Computed values

compound; symmetry; method; result
α-iron tetraphosphide; -; r²SCAN; "unit cell volume (Z = 6) 431.4 Å³; volume per atom 14.38 Å³"
Ba3Bi5; Fdd2; r²SCAN; unit cell volume (Z = 8) 2535 Å³
Be2Si2As3P; Pm; SevenNet-l3i5 (machine-learned potential); "unit cell volume (8 atoms) 150.0 Å³; volume per atom 18.75 Å³"
YB6; Pm-3m; GGA-PBE; unit cell volume (7 atoms) 68.80 Å³